Simulation summary

When Ag$_2$GeSeS$_2$ in Cmc2$_1$, #36 is calculated with HSE06+SOC, the undoped Seebeck coefficient (900 K) is -572 μV/K. We ran r²SCAN+rVV10 with HSE06 band edges on a substitutional lead impurity at the bismuth site (Pb$_{Bi}$) in BiSb$_7$Te$_{12}$ in C2/m, #12 (in the growth that favours it most) and found that its formation energy with Fermi level at valence band top (charge 0) is 0.00 eV and its formation energy with Fermi level at valence band top (charge -1) is 0.00 eV. When Na$_2$Mg$_2$WO$_6$ in C2/m, #12 is calculated with r²SCAN, the calculated band gap is 3.71 eV. We ran r²SCAN+rVV10 on PdIrSe$_6$ in P-1, #2 and found that its hole mass (at 2° from c) is 0.89 m_e, its hole mass (at 16° from b) is 2.7 m_e and its hole mass (at 14° from the normal to the bc plane) is 4.5 m_e. When Zr$_6$PtPb in Pm-3, #200 is calculated with r²SCAN, the energy of formation is -0.42 eV per atom. We ran r²SCAN with HSE06 band edges on a substitutional samarium impurity at the tantalum site (Sm$_{Ta}$) in Ta$_2$O$_5$ in Cm, #8 (site 2a at 0.48 0 0.45, in the growth that favours it most) and found that its formation energy with Fermi level at valence band top (charge +2) is 3.88 eV, its formation energy with Fermi level at valence band top (charge +1) is 5.29 eV, its formation energy with Fermi level at valence band top (charge 0) is 6.54 eV, its formation energy with Fermi level at valence band top (charge -1) is 6.62 eV and its formation energy with Fermi level at valence band top (charge -2) is 7.66 eV. When Mg$_6$Pd$_5$Sn in Immm, #71 is calculated with r²SCAN, the bulk modulus is 92 GPa. We ran r²SCAN+rVV10 on TeO$_2$ in Pnma, #62 and found that its distance to the next valence band is 0.00 eV. When Ag$_3$GeP$_7$ in P2$_1$/m, #11 (at 300 K) is calculated with r²SCAN, the frequency below which heat is carried in 100 nm grains (50%) is 43 cm-1 and the frequency below which heat is carried in 100 nm grains (90%) is 131 cm-1. When an excess electron self-trapped as a small polaron in CaMg$_2$Bi$_2$ in P-3m1, #164 is calculated with r²SCAN+rVV10 (remark: no self-trapped carrier was found), the trapping energy is 0.00 eV. We ran r²SCAN on VFeRuZn in F-43m and found that its mean Bader basin volume (V) is 9.8 Å³, its mean Bader basin volume (Fe) is 12.4 Å³, its mean Bader basin volume (Ru) is 17.6 Å³ and its mean Bader basin volume (Zn) is 11.4 Å³. We ran r²SCAN on Ba$_2$P$_6$O$_{17}$ in P2$_1$/c, #14 and found that its electron mass (at 8° from a) is 0.63 m_e and its electron mass (across that direction) is 0.57 m_e. When Sr$_5$GeAs$_2$ in I-4, #82 is calculated with r²SCAN, the volume is 34.5 Å³ per atom. When Gd2V2O7 in P-1 is calculated with HSE06, the calculated band gap is 2.67 eV. When HfRu(110) on Ba$_2$ZrO$_4$(001) is calculated with r²SCAN+rVV10 (remark: this method failed a lab check: work of separation), the work of separation is 1.21 J/m². We ran r²SCAN on BiHg$_3$SeS$_3$Br in P6$_3$mc, #186 and found that its electronic permittivity is 7.66. When Sc6GaAl in P-6m2 is calculated with MACE-MPA-0 (machine-learned potential) (remark: without LO-TO splitting), the top optical phonon is 239 cm⁻¹. When a substitutional cobalt impurity at the tin site (Co$_{Sn}$) in SnS$_2$ in Fd-3m, #227 is calculated with r²SCAN with HSE06 band edges (remark: further charges may be stable), the zero phonon line (electron capture at charge 0) is 1.22 eV, the relaxation energy (electron capture at charge 0) is 0.24 eV, the mean phonon energy (electron capture at charge 0) is 30 meV, the lower bound on the Huang Rhys factor (electron capture at charge 0) is 8.3, the classical barrier to nonradiative capture (electron capture at charge 0) is 0.97 eV and the emission peak if radiative (electron capture at charge 0) is 0.97 eV. We ran r²SCAN and r²SCAN+rVV10 on Cd$_4$BeTe$_5$ in I-4, #82 (remark: signs depend on the cell's orientation) and found that its ions' part of the Pockels coefficient (r41) is -0.63 pm/V, its ions' part of the Pockels coefficient (r63) is -0.51 pm/V, its ions' part of the Pockels coefficient (r13) is -0.42 pm/V and its ions' part of the Pockels coefficient (r51) is -0.43 pm/V. We ran optB86b-vdW on a substitutional zirconium impurity at the tantalum site (Zr$_{Ta}$) in Hf$_2$Ta$_2$V$_3$C$_7$ in R-3m, #166 (16.7% Zr) and found that its density of states within about 0.4 eV of the Fermi level is 0.417 states/eV per atom. We ran r²SCAN+U on SrMnO$_3$ in C2/c, #15 and found that its electrons per atom (filled shells, Mn 3d) is 4.8, its band centre from the valence band top (filled shells, Mn 3d) is -3.52 eV, its electrons per atom (filled shells, O 2p) is 5.0 and its band centre from the valence band top (filled shells, O 2p) is -2.16 eV. When Sc$_3$Ir$_3$SiP$_2$ in P-62m, #189 is calculated with r²SCAN, the calculated band gap is 0.00 eV. We ran r²SCAN on BaAu$_{12}$Al$_6$ in R-3m, #166 and found that its interband ε2 (0.5 eV) is 147, its interband ε2 (0.75 eV) is 88, its interband ε2 (1 eV) is 59, its interband ε2 (1.25 eV) is 34, its interband ε2 (1.5 eV) is 24 and its interband ε2 (2 eV) is 14. We ran r²SCAN on Y2PtCu in Pmc21 and found that its energy of formation is -0.83 eV per atom. We ran N12 on TiNbMoZn in P4mm, #99 and found that its bulk modulus is 155 GPa. When GaV$_2$O$_4$ in I4$_1$/amd, #141 is calculated with HSE06, the sizes of the largest moments within atomic spheres (V) is 1.83 μB. When Nb on Ti's site in Ba3Ti2O7 in Fmm2 is calculated with DD-RSH-CAM (remark: further charges may be stable), the transition level above valence band (+1/0) is 4.21 eV. We ran r²SCAN on Mg$_2$In$_3$Sn in Fmmm, #69 and found that its states at Fermi level with spin-orbit coupling is 0.35 per eV per atom. We ran r²SCAN+U on Sr$_2$LaWO$_6$ in C2/m, #12 and found that its energy above hull is 79 meV/atom and its density is 6.54 g/cm³. We ran LDA on Ca3BrCl5 in Amm2 and found that its mean electronic relative permittivity is 3.499 and its long-wavelength refractive index (mean over directions) is 1.871. When a substitutional silicon impurity at the aluminum site (Si$_{Al}$) in Ba$_2$YAlSe$_5$ in P-1, #2 is calculated with HSE06, the transition level above valence band (+1/0) is 2.48 eV and the transition level below conduction band (+1/0) is 0.05 eV. When HfMn3Pt12 in P4/mmm is calculated with r²SCAN, the states at the Fermi level per eV per atom of its element (Hf 5d) is 0.21, the states at the Fermi level per eV per atom of its element (Mn 3d) is 0.19 and the states at the Fermi level per eV per atom of its element (Pt 5d) is 0.75.